Calculated properties

| compound | symmetry | system | functional | remark | result |
|---|---|---|---|---|---|
| cadmium beryllium telluride (CdBeTe2) | I-42d | Te_{i} defect, optimal growth conditions for forming the defect | r2SCAN+rVV10 with HSE06 band edges | - | E_form (EF at midgap) 2.62 eV |
| Sr-Cu-Ga-Sn compound Sr2CuGa3Sn4 | P-4m2 | - | r2SCAN meta-GGA | - | dNN(Ga–Sn) 2.66 Å; dNN(Cu–Sn) 2.75 Å; dNN(Sr–Cu) 3.46 Å |
| Nb-Ni compound Nb5Ni2 | I4/mmm | at 4 GPa | HSE06 hybrid DFT | - | computed Eg 0.00 eV |
| PrCd2Sn | P4/mmm | - | r2SCAN+rVV10 | - | calculated density 8.03 g cm⁻³; energy relative to competing phases 29 meV/atom; DOS(EF) 0.32 per eV per atom |
| tin bismuth telluride (Sn2BiTe) | I41/amd | - | r2SCAN+rVV10 | - | N(EF) with SOC 0.42 per eV per atom |
| fcc Tl | - | - | r2SCAN meta-GGA | - | interband imaginary permittivity ε″ at 3 eV 5.5; interband imaginary permittivity ε″ at 5 eV 3.7 |
| TlPm(SeO4)2 | C2/m | - | HSE06 hybrid DFT | 4f levels left out | computed Eg 5.43 eV |
| As3 S2 Sb1 Sc6 | C2/m | - | r2SCAN meta-GGA | - | enthalpy of formation -1.68 eV atom⁻¹ |